## Ba2Cu2STeSe (Cm)
HSE results
lowest Γ-point phonon frequency excluding acoustic modes (imaginary reported as negative): 53.90 1/cm

## V$_2$Ti$_3$C$_3$N$_2$ (I4/mmm, no. 139)
PBEsol+DMFT results
largest screened d-shell local moment in the paramagnetic phase: 0.180 Bohr magnetons
max. d-shell μ$_{inst}$: 1.751 Bohr magnetons
QP mass enhancement: 1.204

## V$_2$O$_5$ (C2/m, no. 12), conduction electrons
r2SCAN + SOC results
Seebeck coefficient at 600 K and a carrier concentration of 1e+18 cm⁻³: -738 μV/K
Seebeck coefficient at 600 K and a carrier concentration of 1e+19 cm⁻³: -540 μV/K
Seebeck coefficient at 600 K and a carrier concentration of 1e+20 cm⁻³: -343 μV/K
Seebeck coefficient at 600 K and a carrier concentration of 1e+21 cm⁻³: -156 μV/K

## SrYAuSe3, (010) film, about 8 Å thick (on the ordered crystal's own axes)
GAM results
IP: 5.43 eV